Calculated properties

tetragonal CdSnP2 (110) grown on rhombohedral AlF3 (10-14) / r2SCAN+rVV10 / work of separation W_sep 0.66 J/m^2 / minimum interfacial distance 2.21 Å / interface dipole barrier -2.13 eV
C14H22N8O12 in P-1 / HSE06 / calculated minimum vertical gap between the valence and conduction bands 4.37 eV / calculated band gap with SOC 4.37 eV